DFT results

ilmenite MnIrO₃ by r²SCAN+U -> net magnetic moment 0.80 μB per atom
Bi7 Fe3 Ni2 O18 (#143) by r²SCAN+U -> net magnetic moment 0.00 μB per atom
Cu2Mg2Se2S (R3m) by HSEsol -> net magnetic moment 0.00 μB per atom
Ba2 In1 Rh3 (#166) by DFT-r2SCAN -> net magnetic moment 0.00 μB per atom